Crystal  Space group  Functional  Remark  Result
LaYSe3  Pnma  HSE06  -  electronic permittivity 7.61; refractive index 2.76; birefringence 0.029; reflectance below the gap 0.219; electronic polarisability 21.5 Å³ per formula unit
MnCs₃F₇  P4/mbm  HSE06  -  electronic permittivity 2.34; refractive index 1.53; birefringence 0.016; reflectance below the gap 0.044; electronic polarisability 16.0 Å³ per formula unit
TaAlCa₂O₆  P2₁/c  HSEsol  -  electronic permittivity 3.84
TiBi₂O₅  Pnma  r²SCAN  has imaginary modes  electronic permittivity 5.32; ionic permittivity 32.6; refractive index 2.31; birefringence 0.166; reflectance below the gap 0.156; electronic polarisability 17.2 Å³ per formula unit
La3SbS6  Cmc21  HSE06  -  electronic permittivity 6.58; refractive index 2.57; birefringence 0.279; reflectance below the gap 0.193; electronic polarisability 42.1 Å³ per formula unit
La₄N₂Te₂Se  C2/m  r2SCAN and r2SCAN+rVV10  -  electronic permittivity 7.67; ionic permittivity 12.6; refractive index 2.77; birefringence 0.108; reflectance below the gap 0.220; electronic polarisability 40.4 Å³ per formula unit
SrBaAs₂  P6̄2m  r2SCAN and r2SCAN+rVV10  -  electronic permittivity 7.56; ionic permittivity 4.93; refractive index 2.75; birefringence 0.658; reflectance below the gap 0.218; electronic polarisability 21.8 Å³ per formula unit
SnMgCu₂Te₄  I4̄2m  r2SCAN and r2SCAN+rVV10  -  electronic permittivity 11.8; ionic permittivity 1.71; refractive index 3.43; birefringence 0.274; reflectance below the gap 0.301; electronic polarisability 44.1 Å³ per formula unit
In₂ZnMgF₆  Fm3̄m  HSE06  -  electronic permittivity 3.47; refractive index 1.86; birefringence 0.000; reflectance below the gap 0.091; electronic polarisability 14.8 Å³ per formula unit